DFT results

monoclinic ScSrTe₄Y in #10 was studied in r2SCAN + spin-orbit coupling (remark: The undoped crystal's own electrons and holes change the coefficient by 10 μV/K or more up to 10¹⁸ per cm³ at 600 K and up to 10¹⁹ at 900 K, and the second set's often at heavier doping and lower temperature too. Those values hang on the gap, and on giving electrons and holes the same relaxation time. r2SCAN usually makes a gap too narrow. HSE06 gives these bands a gap of 0.73 eV), where its undoped Seebeck coefficient (best conducting, 300 K) equals 30 μV/K, its undoped Seebeck coefficient (best conducting, 600 K) equals -19 μV/K, its undoped Seebeck coefficient (best conducting, 900 K) equals -33 μV/K, its undoped Seebeck coefficient (second, 300 K) equals 325 μV/K, its undoped Seebeck coefficient (second, 600 K) equals 170 μV/K and its undoped Seebeck coefficient (second, 900 K) equals 110 μV/K.

monoclinic LiMnO₇P₂ in #5 was studied in r2SCAN+U, where its energy above hull equals 0.0 meV/atom and its density equals 3.35 g/cm³.

rhombohedral Ni₂O₆ScTa in #146 (temp. 600 K) was studied in r2SCAN+U, where its lattice thermal conductivity within one 100 nm grain (a) equals 3.1 W/(m K), its lattice thermal conductivity within one 100 nm grain (b) equals 3.1 W/(m K) and its lattice thermal conductivity within one 100 nm grain (c) equals 3.1 W/(m K).

Within r2SCAN+rVV10, amorphous C89Si11 at 3.146 g/cm³ (remark: a learned potential made the glass; this method failed its lab check; its conductivities tend to be low) is found to have a Allen-Feldman thermal conductivity (100 K) of 0.403 W/(m K), a Allen-Feldman thermal conductivity (150 K) of 0.747 W/(m K), a Allen-Feldman thermal conductivity (200 K) of 1.09 W/(m K), a Allen-Feldman thermal conductivity (250 K) of 1.40 W/(m K), a Allen-Feldman thermal conductivity (400 K) of 2.04 W/(m K) and a Allen-Feldman thermal conductivity (500 K) of 2.30 W/(m K).